Crystal	System	Theory	Outer atoms move out from slab middle (Nb) [Å]
A15 triniobium aluminide(110) slab	terminated by a half layer of Nb, with Nb and Al beneath	DFT-r2SCAN	-0.37